CaMgCoF6 (P-31c) by r²SCAN+U -> site moments (Co) 2.65 μB
ordered Cs1.5K0.5AuAs0.5P0.5 (Pm), +2% (001) biaxial strain, out-of-plane dimension fixed by DFT (PBEsol) (remark: doubtful) -> mean electronic relative permittivity 7.299, long-wavelength refractive index (mean over directions) 2.702